crystal & symmetry & case & functional & result \\
\hline
Ce$_{2}$PaUN$_{4}$ & P2/m & - & r2SCAN & distance to the convex hull 8 meV/atom; atomization energy per atom 6.57 eV per atom; electronic DOS g(E$_{F}$) 0.50 per eV per atom; bare Sommerfeld coefficient 9.52 mJ/(mol K²); crystallographic density D$_{x}$ 10.66 g/cc; formation energy with SOC -1.726 eV per atom \\
ScPdAgIn & F$\bar{4}$3m & - & r2SCAN & distance to the convex hull 15 meV/atom; atomization energy per atom 3.94 eV per atom; electronic DOS g(E$_{F}$) 0.52 per eV per atom; bare Sommerfeld coefficient 4.88 mJ/(mol K²); crystallographic density D$_{x}$ 8.51 g/cc \\
Ni$_{6}$AlAs & P4/mmm & - & r2SCAN & distance to the convex hull 34 meV/atom; atomization energy per atom 4.59 eV per atom; electronic DOS g(E$_{F}$) 0.56 per eV per atom; bare Sommerfeld coefficient 10.56 mJ/(mol K²); crystallographic density D$_{x}$ 8.56 g/cc \\
SrCa$_{2}$Ni$_{9}$ & R$\bar{3}$m & - & PBEsol+DMFT & γ$_{el}$ 76.73 mJ/(mol K²) \\
TiFeSb & F$\bar{4}$3m & - & r2SCAN & equilibrium volume at room temperature 18.17 Å³/atom; density ρ at room temperature 6.87 g/cc; static bulk modulus B$_{0}$ 101 GPa; bulk modulus of elasticity at 0 K 99 GPa; bulk modulus of elasticity at room temperature 96 GPa; C$_{p}$(300 K) 71.7 J/(mol K) \\
Zr2NiP & P21/m & - & r2SCAN & Cv (T = 50 K) 18.0 J/(mol K); Cv (T = 100 K) 54.0 J/(mol K); Cv (T = 200 K) 82.8 J/(mol K); Cv (T = 298 K) 91.6 J/(mol K); Cv (T = 600 K) 97.6 J/(mol K); Cv (T = 1000 K) 98.8 J/(mol K) \\
InNb$_{4}$S$_{8}$ & F$\bar{4}$3m & - & r2SCAN & distance to the convex hull 33 meV/atom; atomization energy per atom 5.16 eV per atom; electronic DOS g(E$_{F}$) 0.54 per eV per atom; bare Sommerfeld coefficient 16.6 mJ/(mol K²); crystallographic density D$_{x}$ 4.67 g/cc \\
TiNi$_{4}$Al$_{5}$ & P4/mmm & (110) facet, 8.1 Å thick & PBEsol+DMFT & γ$_{el}$ 15.93 mJ/(mol K²) \\
Nb$_{3}$Te & Pm$\bar{3}$n & - & PBEsol+DMFT & γ$_{el}$ 5.608 mJ/(mol K²) \\
YbGaAl & P6$_{3}$/mmc & - & r2SCAN & distance to the convex hull 39 meV/atom; atomization energy per atom 3.36 eV per atom; electronic DOS g(E$_{F}$) 0.66 per eV per atom; bare Sommerfeld coefficient 4.65 mJ/(mol K²); crystallographic density D$_{x}$ 7.33 g/cc; formation energy with SOC -0.552 eV per atom \\
Rb$_{3}$InS$_{3}$ & C2/m & - & r2SCAN+rVV10 & phonon entropy S$_{ph}$(50 K) 58.8 J/(mol K); phonon entropy S$_{ph}$(100 K) 133.7 J/(mol K); phonon entropy S$_{ph}$(200 K) 233.8 J/(mol K); phonon entropy S$_{ph}$(298 K) 298.9 J/(mol K); phonon entropy S$_{ph}$(600 K) 417.9 J/(mol K); phonon entropy S$_{ph}$(1000 K) 506.8 J/(mol K) \\
Mg$_{14}$AlSi & Amm2 & - & r2SCAN & distance to the convex hull 82 meV/atom; atomization energy per atom 1.97 eV per atom; electronic DOS g(E$_{F}$) 0.37 per eV per atom; bare Sommerfeld coefficient 13.9 mJ/(mol K²); crystallographic density D$_{x}$ 1.92 g/cc \\
W$_{2}$AlNi & Pmm2 & with the lattice vectors of W$_{2}$IrNi & PBEsol+DMFT & γ$_{el}$ 11.340 mJ/(mol K²) \\
Ca$_{5}$N$_{2}$S$_{2}$ & C2/m & - & r2SCAN & phonon entropy S$_{ph}$(50 K) 13.5 J/(mol K); phonon entropy S$_{ph}$(100 K) 59.4 J/(mol K); phonon entropy S$_{ph}$(200 K) 157.5 J/(mol K); phonon entropy S$_{ph}$(298 K) 232.2 J/(mol K); phonon entropy S$_{ph}$(600 K) 378.9 J/(mol K); phonon entropy S$_{ph}$(1000 K) 491.4 J/(mol K) \\
Mg$_{6}$AgZn$_{5}$ & Cmmm & - & r2SCAN & distance to the convex hull 56 meV/atom; atomization energy per atom 1.80 eV per atom; electronic DOS g(E$_{F}$) 0.28 per eV per atom; bare Sommerfeld coefficient 7.9 mJ/(mol K²); crystallographic density D$_{x}$ 4.60 g/cc \\
IrPd$_{8}$ & I4/mmm & - & PBEsol+DMFT & γ$_{el}$ 41.013 mJ/(mol K²) \\